{"compound": "YRh3B2", "space_group": "P6/mmm", "method": "r2SCAN+rVV10", "unit-cell volume [Å³]": 77.88, "number of formula units Z": 1, "volume per atom [Å³]": 12.98}
{"compound": "Hg3SSe2", "space_group": "Cmc2_1", "method": "r2SCAN meta-GGA", "volume of the conventional unit cell (Z = 4) [Å³]": 680.5}
{"compound": "Tl2PtF6", "space_group": "Fm-3m", "method": "HSE06 hybrid DFT", "conventional cell volume (Z = 4) [Å³]": 681.0, "volume per atom [Å³]": 18.92}
{"compound": "Cu2HfMg", "space_group": "P4/mmm", "method": "DFT (PBEsol)", "unit cell volume (4 atoms) [Å³]": 63.84}
{"compound": "breithauptite (NiSb)", "method": "r2SCAN meta-GGA", "conventional cell volume (4 atoms) [Å³]": 68.53}
{"compound": "GdCaPTe", "space_group": "R3m", "method": "DFT (PBEsol)", "unit-cell volume (hexagonal axes, 12 atoms) [Å³]": 320.5, "volume per atom [Å³]": 26.71}
{"compound": "GaAl5Cu4Sc2", "space_group": "Cmmm", "method": "r2SCAN+SOC", "unit cell volume [Å³]": 371.9, "number of atoms in the cell": 24, "volume per atom [Å³]": 15.50}
{"compound": "L10 NiPt", "space_group": "P4/mmm", "method": "OFR2", "unit-cell volume [Å³]": 25.82, "number of formula units Z": 1}